Simulation summary

With r2SCAN+rVV10, we obtain for Cs3Bi5Cu2S10 [Pnnm] a K0 of 35 GPa.
Calculations on Cl₁₀La₆Os [#2] with r2SCAN+rVV10 yield a K0 of 26 GPa.
Calculations on Cd4LaY [F-43m] with hybrid DFT (HSE06) yield a K0 of 56 GPa.
With DFT (r2SCAN), we obtain for AsBLa₂Pd₆ [#166] a K0 of 123 GPa.
With SevenNet-0 (machine-learned potential), we obtain for CoFeHf₂Ni₂Zr₂ [#38] (periodic 1/1 multilayer) a K0 of 142 GPa.
With DFT (r2SCAN), we obtain for CsCl-type CaHg [#221] a K0 of 42 GPa.
With PET-MAD-S 1.6 (machine-learned potential), we obtain for Mo₃Si₂Ti [#42] a K0 of 188 GPa.
With DFT (r2SCAN), we obtain for B₂FeRh₃Ru₂Sc₂ [#55] a K0 of 217 GPa.
With DFT (r2SCAN), we obtain for OSc [#59] a K0 of 135 GPa.
Calculations on C₁₂H₁₈Cl₂N₂O₂ [#2] with r2SCAN+rVV10 yield a K0 of 14 GPa.
Calculations on Cl₆CuNa₂Sn [#146] with PET-OMat-S (machine-learned potential) yield a K0 of 30 GPa.
Calculations on As₂K₂Ni [#63] with r2SCAN+rVV10 yield a K0 of 27 GPa.
With DFT (r2SCAN), we obtain for FeN₄SrZr₂ [#63] a K0 of 172 GPa.
With DFT (r2SCAN), we obtain for Ta4VMo5 [P4/mmm] a K0 of 239 GPa.
With DFT (PBEsol), we obtain for STe₂Zn₃ [#156] a K0 of 56 GPa.
Calculations on CuInTi [#63] with DFT (r2SCAN) yield a K0 of 110 GPa.
Calculations on B₄NbTa [#191] (periodic 2/2 multilayer) with PET-OMAD-S (machine-learned potential) yield a K0 of 263 GPa.
Calculations on CaIr₄Sb₁₀Sn₂ [#1] with DFT (r2SCAN) yield a K0 of 104 GPa.
Calculations on AlGa₂Pt₂ [#164] with DFT (r2SCAN) yield a K0 of 162 GPa.
With r2SCAN+U, we obtain for Be₃Mn₄O₁₂SSi₃ [#218] a K0 of 121 GPa. In the lab, it shows a bulk modulus of 111 GPa (helvite, single crystal, single-crystal compression).
With DFT (r2SCAN), we obtain for Nb2W5 [R-3m] a K0 of 274 GPa.
Calculations on S₂Sc₃ [#166] with PET-OMat-S (machine-learned potential) yield a K0 of 83 GPa.
With DFT (r2SCAN), we obtain for MgRh₄SiZn₂ [#123] a K0 of 190 GPa.
With DFT (r2SCAN), we obtain for Mg₁₁SrZn [#12] a K0 of 38 GPa.